Computed values

[DFT-r2SCAN] Sc2SnGe (space group P21/m, No. 11): interband ε2 (0.5 eV) = 21, interband ε2 (0.75 eV) = 27, interband ε2 (1 eV) = 27, interband ε2 (1.25 eV) = 18, interband ε2 (1.5 eV) = 13, interband ε2 (2 eV) = 16
[DFT-r2SCAN] La3YNi8 (space group R3m, No. 160): interband ε2 (0.5 eV) = 59, interband ε2 (0.75 eV) = 70, interband ε2 (1 eV) = 61, interband ε2 (1.25 eV) = 45, interband ε2 (1.5 eV) = 29, interband ε2 (2 eV) = 24